| compound | symmetry | system | experiment | method | remark | result |
|---|---|---|---|---|---|---|
| SnAu | Pnma | - | - | PBEsol + spin-orbit coupling | - | unscreened plasma frequency 7.0 eV; Fermi velocity v_F (rms) 0.93 ×10⁶ m/s; ω_log 7.1 meV; Allen–Dynes root-mean-square phonon frequency ω_2 9.3 meV; electron-phonon coupling constant λ times mean square phonon energy 63 meV²; median phonon energy weighted by α²F(ω)/ω 7.0 meV |
| theta-TaN | P-6m2 | - | - | HSE12s | - | D(E) averaged from about 0.4 eV below to about 0.4 eV above E_F 0.025 states/eV per atom |
| scheelite-type MoBaO4 | I4_1/a | - | formation enthalpy -1548 kJ/mol | LDA | - | formation energy -2.82 eV atom⁻¹ |
| VTi2HfO8 | C222 | +0.8% equibiaxial strain in (100) | - | HSE06 | - | highest spin moment of any atom 0.953 Bohr magnetons |
| Zn3As2O8 | P2_1/c | - | Zn3As2O8 (phase not stated): density 4.913 g/cm³ (288 K) | r2SCAN+rVV10 | - | density 5.00 g/cc; energy relative to competing phases -8 meV atom⁻¹; cohesive energy E_c 4.18 eV atom⁻¹ |
| Al2Cu5Mn | P4/mmm | - | - | r2SCAN | - | Mn-3d N(E_F) per eV per Mn atom 0.45; Cu-3d N(E_F) per eV per Cu atom 0.077; Al-3p N(E_F) per eV per Al atom 0.33 |
| ZrBe2 | P6/mmm | - | a = 3.82, c = 3.25 Å (AlB2 type), density 4.429 g/cm³ (X-ray density) | r2SCAN | - | lattice constant a 3.813 Å; c-axis length 3.252 Å; density 4.430 g/cc; average nearest-neighbour interatomic distance 2.380 Å |
| C20H26MnN4O12S2 | P-1 | - | - | r2SCAN+rVV10 | - | minimum H–O interatomic distance 0.97 Å; minimum N–H interatomic distance 1.06 Å; minimum H–C interatomic distance 1.08 Å; minimum N–C interatomic distance 1.34 Å; minimum C–C interatomic distance 1.38 Å; minimum O–S interatomic distance 1.48 Å |
| FeCu6O8 | Fm-3m | - | - | r2SCAN+U | - | average Bader volume of Cu 13.7 Å³; average Bader volume of Fe 7.9 Å³; average Bader volume of O 11.5 Å³ |
| NiV3Ta2 | R-3m | v_Ta^×, relative to the pure elements, supercell of 24 atoms | - | r2SCAN-L | doubtful: it includes the strain energy of another functional's geometry | E_f 4.18 eV |
| LaHfCuAs3 | P21/m | - | - | r2SCAN | - | ρλ along the worst axis 60.6 ×10⁻¹⁶ Ω m² |
| Fe2SiO4 | R-3 | - | Fe2SiO4 (fayalite, Pnma): ordered moment 3.83 μB (for Fe, 35 K, M2 site, neutron diffraction) | HSE06 | - | largest absolute integrated magnetization in any Fe atomic sphere 3.50 Bohr magnetons |
| TiCuSi | P-62m | - | - | r2SCAN | - | largest local spin moment inside an integration sphere 0.60 Bohr magnetons |
| CsLi2BiBr6 | R-3 | -0.5% biaxial strain in the (10-10) plane | - | PBEsol | - | lowest ω_opt(Γ) (< 0 if imaginary) 31.55 cm⁻¹; average ε_∞ 3.355; polarization-averaged long-wavelength refractive index 1.832 |
| CdSr2Sb2 | Cmc2_1 | - | - | PET-MAD-S 1.6 (machine-learned potential) | - | lowest ω_opt(Γ) (< 0 if imaginary) 50.21 cm⁻¹ |
| orthorhombic MoF6 | - | - | - | r2SCAN+rVV10 | - | conduction-band effective mass 16.00 m_0 |
| In4Y3Ge | I4/mcm | - | - | r2SCAN | - | ρλ along the worst axis 34.1 ×10⁻¹⁶ Ω m² |
| Nb2O14S3 | Pna2_1 | F_O, 4a site at (0.12, 0.65, 0.23) | - | r2SCAN with HSE06 band edges | - | full width at half maximum of the emission band at 300 K for hole capture at charge 0 0.80 eV |
| C10H16CoO10 | P-1 | - | - | r2SCAN+U+rVV10 | - | ⟨μ_spin(Co)⟩ including induced moments 3 Bohr magnetons |
| Nb3SeBr6Cl | P3m1 | - | - | HSE06 | - | calculated band gap E_g 1.56 eV |
| Ac2PmCs3Se6 | C2/m | - | - | r2SCAN+rVV10 | - | conduction-band effective mass 0.52 m_0 |
| SnZnCu2S4 | Pmn2_1 | Mg_Cu, in the growth environment that most promotes this defect | - | r2SCAN with HSE06 band edges | further charges may be stable | E_form at the VBM (q = +1) -0.08 eV |
| CoY6Se5 | C2/m | - | - | r2SCAN | metallic, and in good metals electrons carry most of the heat | ratio of bulk modulus to shear modulus 1.54; speed of sound (longitudinal) 4.71 km s⁻¹; transverse speed of sound 2.78 km s⁻¹; Debye sound velocity v_D 3.08 km s⁻¹; Debye temperature 317 K; theoretical minimum κ_L 0.68 W m-1 K-1 |
| SnZr6Sb2 | P-62m | - | - | r2SCAN | - | imaginary part of the interband dielectric function at 3 eV 13; imaginary part of the interband dielectric function at 5 eV 7.7 |